Computed values

orthorhombic ZnInGaO4 (Cmcm), Mg atom occupying an In lattice site
functional: r²SCAN with HSE06 band edges
remark: further charges may be stable
unpaired electrons (charge 0): 1
unpaired electrons (charge -1): 0.00

trigonal BaSrZn2O2Se2 (P3m1), Li atom occupying a Zn lattice site, site 1c at 2/3 1/3 0.77
functional: r²SCAN with HSE06 band edges
remark: further charges may be stable
unpaired electrons (charge 0): 1
unpaired electrons (charge -1): 0.00